DFT results

| compound | space group | method | result |
|---|---|---|---|
| InSn2Sb | #122 | SevenNet-l3i5 (machine-learned potential) | cell volume (Z = 4) 608.8 Å³ |
| Y2CoAl3 | #166 | r2SCAN meta-GGA | unit cell volume (hexagonal axes, 18 atoms) 342.0 Å³ |
| ScAgSe2 | #160 | MACE-MPA-0 (machine-learned potential) | volume of the conventional unit cell (hexagonal axes) 294.2 Å³; number of atoms in the cell 12 |
| WMoO6 | R3 | r2SCAN meta-GGA | conventional cell volume (hexagonal axes) 323.0 Å³; number of formula units Z 3 |